| formula | space group | case | method | remark | result |
|---|---|---|---|---|---|
| Mn(OH)Cl | Pnma, no. 62 | - | r²SCAN+U+rVV10 | - | energy above hull 0.0 meV/atom; density 3.17 g/cm³ |
| CdZn$_4$Te$_4$Se | Imm2, no. 44 | self-trapped hole | r²SCAN+rVV10 | no self-trapped carrier was found | trapping energy 0.00 eV |
| La4Ni2Ag3 | P2/m | - | r2SCAN meta-GGA | - | elastic constant (C11) 79.0 GPa; elastic constant (C12) 38.9 GPa; elastic constant (C13) 41.4 GPa; elastic constant (C22) 81.3 GPa; elastic constant (C23) 46.6 GPa; elastic constant (C33) 79.4 GPa |
| Al$_2$(HPO$_3$)$_3$·4H$_2$O | P2$_1$, no. 4 | - | r2SCAN meta-GGA | - | distance to the next valence band 0.00 eV |